Computed values

HfTiIr6 (P4/mmm) was studied in r2SCAN, where its unit cell volume equals 118.2 Å³, its number of formula units Z equals 1 and its volume per atom equals 14.77 Å³.